Calculated properties

Within r2SCAN-L, Ti3NbRu2 (space group #123) is found to have a conventional cell volume (Z = 1) of 93.23 Å³. Within GGA-PBE, TiSnS4 (space group #65) is found to have a conventional cell volume of 268.0 Å³ and a number of atoms in the cell of 12. Within GGA-PBEsol, silicon diselenide (space group #180) is found to have a conventional cell volume of 282.3 Å³, a number of formula units Z of 3 and a volume per atom of 31.36 Å³. TaNbCo4 (space group #164) was studied in r2SCAN meta-GGA, where its conventional cell volume equals 155.6 Å³, its number of formula units Z equals 2 and its volume per atom equals 12.97 Å³. Within GGA-PBEsol, NaCl-type uranium arsenide is found to have a conventional cell volume of 183.7 Å³ and a number of formula units Z of 4. Within r2SCAN-L, lutetium(III) selenide (space group #15) is found to have a conventional cell volume of 539.3 Å³ and a number of atoms in the cell of 20. Within r2SCAN+rVV10, Rb2Ba2Te3 (space group I213) is found to have a conventional cell volume (Z = 4) of 1156 Å³. hexacelsian (barium aluminosilicate) (space group #147) was studied in PET-OMAD-S (machine-learned potential), where its conventional cell volume (13 atoms) equals 190.5 Å³ and its volume per atom equals 14.66 Å³. Na6ZnTl2 (space group #12) was studied in PET-MAD-S 1.6 (machine-learned potential) (remark: doubtful), where its conventional cell volume equals 516.3 Å³, its number of formula units Z equals 2 and its volume per atom equals 28.68 Å³. Within r2SCAN meta-GGA, Hg3ZnTeS3 (space group #160) is found to have a conventional cell volume (hexagonal axes) of 634.3 Å³ and a number of atoms in the cell of 24. Within MACE-MPA-0+D3(BJ) (machine-learned potential), In4Te2SeS (space group #8) is found to have a conventional cell volume (16 atoms) of 509.4 Å³ and a volume per atom of 31.84 Å³. TiAu2 (space group #139) was studied in PET-OMat-S (machine-learned potential), where its conventional cell volume (Z = 2) equals 102.8 Å³. Within r2SCAN meta-GGA, Ta2WVC4 (space group #25) is found to have a conventional cell volume (8 atoms) of 85.56 Å³ and a volume per atom of 10.69 Å³. Within GGA-PBEsol, Sc2MnSe4 (space group #227) is found to have a conventional cell volume (Z = 8) of 1318 Å³. Sc8AgGa2 (space group #12) was studied in r2SCAN meta-GGA, where its conventional cell volume equals 485.1 Å³ and its number of formula units Z equals 2. InBSb2 (space group #115) was studied in GGA-PBEsol, where its conventional cell volume equals 101.6 Å³ and its number of atoms in the cell equals 4.